Calculated properties

1. Mo2Rh9Zn (space group P4/mmm): DFT (r2SCAN) molybdenum 4d density of states at the Fermi energy per eV per molybdenum atom 0.62, rhodium 4d density of states at the Fermi energy per eV per rhodium atom 0.67, zinc 3d density of states at the Fermi energy per eV per zinc atom 0.035
2. CdZn3Se4 (space group P-4m2), (110) plane strained biaxially by +0.75%: DFT (r2SCAN) minimum optical phonon frequency ω_min at the Γ point (imaginary modes negative) 44.88 cm^-1
3. PdNi3B2 (space group Fmm2): BEEF-vdW V/N 10 Å3/atom
4. Eu2SiO3Cl2 (space group I4/m): DFT (r2SCAN) stiffness matrix element C16 -5.0 GPa
5. bismuth tantalate (space group Cm): hybrid DFT (HSE06) lattice constant a 11.82 Å, lattice constant b 3.921 Å, cell length c 3.977 Å, ρ_calc 8.209 g/cm3, average distance from each atom to its closest neighbor 1.959 Å, angle between the a and c axes of the conventional cell 94.77 °; vs experiment: BiTaO4 (phase not stated): density = 9.149 g/cm³ (from XRD lattice parameters)
6. NaSr3BiO6 (space group R-3c), electrons: HSE06 + spin-orbit coupling 900 K Seebeck coefficient when doped to 1e+18 carriers per cubic centimeter -543 μV/K, 900 K Seebeck coefficient when doped to 1e+19 carriers per cubic centimeter -346 μV/K, 900 K Seebeck coefficient when doped to 1e+20 carriers per cubic centimeter -164 μV/K
7. SrNiIn4 (space group Cmcm): DFT (r2SCAN) stiffness matrix element C11 103 GPa, stiffness matrix element C12 29.6 GPa, stiffness matrix element C13 48.4 GPa, stiffness matrix element C22 93.9 GPa, stiffness matrix element C23 36.0 GPa, stiffness matrix element C33 83.3 GPa
8. Ta2Nb9 (space group C2/m): DFT (r2SCAN) reflectance at a wavelength of 450 nm 55 %, reflectance at a wavelength of 550 nm 51 %, reflectance at a wavelength of 633 nm 52 %, reflectance at a wavelength of 650 nm 53 %
9. cubic TiW(100) [bcc (100)] on top of L10 NbIr(110): r²SCAN+rVV10 work of separation per unit area 4.72 J/m2, closest atomic contact across the interface 2.40 Å, contact potential difference (CPD) -0.632 eV
10. Ta3In (space group P4/mmm): SOGGA minimum optical phonon frequency ω_min at the Γ point (imaginary modes negative) 114.0 cm^-1
11. MgAl2Se4 (space group P-3m1): DFT (r2SCAN) B0 26 GPa
12. ZnCrF6 (space group R-3), uniaxially strained by +1.2% along [0001]: DFT (r2SCAN) minimum optical phonon frequency ω_min at the Γ point (imaginary modes negative) 125.6 cm^-1
13. Pd3Cu3Au2 (space group Pmmm): DFT (r2SCAN) plasma frequency 6.10 eV, Fermi velocity vF (rms) 7.63 ×10⁵ m/s, ρ0 × λ 10.7 ×10⁻¹⁶ Ω m², ωp,min 5.96 eV, plasma frequency along the direction where it is highest 6.30 eV, ρ × λ (best axis) 10.3 ×10⁻¹⁶ Ω m²
14. LuBi2O4I (space group P4/mmm): DFT (r2SCAN) √⟨u²⟩ per Cartesian component for Lu at 298 K 0.079 Å, √⟨u²⟩ per Cartesian component for Bi at 298 K 0.075 Å, √⟨u²⟩ per Cartesian component for O at 298 K 0.086 Å, √⟨u²⟩ per Cartesian component for I at 298 K 0.114 Å
15. Sc4BiSb2 (space group I-42d), Cd at the Sb position, 1 of 8 replaced: DFT (PBEsol) electronic DOS in a window of about ±0.4 eV centered on the Fermi energy 0.958 states/eV per atom
16. Tl5AsSe (space group P21/m): r²SCAN+rVV10 band center ε_4p − EF of occupied As states -2.45 eV, electron occupation of the 4p subshell per selenium atom 4.5, band center ε_4p − EF of occupied Se states -2.70 eV
17. MgPd/3C-SiC(100): DFT (r2SCAN) specific interface energy γi 0.90 J/m2
18. Ba6Hf5S16 (space group I4/mmm): r²SCAN+rVV10 electron occupation of the 5p subshell per barium atom 6.0, barycentre of the filled part of the Ba 5p band referenced to the valence band edge Ev -12.70 eV, electron occupation of the 5d subshell per hafnium atom 2.8, electron occupation of the 3p subshell per sulfur atom 5.0, barycentre of the filled part of the S 3p band referenced to the valence band edge Ev -2.36 eV
19. InGa4Sb3As2 (space group R3m): DFT (r2SCAN) V/N 28 Å3/atom
20. Li2AgP2O7 (space group C2/c): DFT (r2SCAN) hole eff. mass (b direction) 19 m_e, effective mass of holes at 20° to the a-axis 19 m_e, effective hole mass along a direction tilted 20° from the normal to the a–b plane 25 m_e
21. TaNi4Ir (space group F-43m): DFT (r2SCAN) T_MFA 217 K, Weiss temperature 212 K, magnon bandwidth 579 meV
22. MgSnAsP (space group Cc), for T = 600 K: r²SCAN+rVV10 phonon thermal conductivity 5.9 W m-1 K-1, kL (no isotope scattering) 5.9 W m-1 K-1, lattice contribution to the thermal conductivity with 100 nm grains 3.1 W m-1 K-1, phononic thermal diffusivity 3.8 mm²/s, isochoric heat capacity Cv 1.55 MJ/(m³ K), Cv-weighted anharmonic phonon linewidth as % of frequency 2.2
23. baddeleyite-type hafnium oxide, S-H pair (S_O–H_i): hybrid DFT (HSE06) (remark: a level of S_O–H_i may be missing; shallow levels aren't counted) minimum stable defect charge q -1 e
24. Cs2Zn(SO4)2·6H2O Tutton's salt: DFT (r2SCAN) B0 27 GPa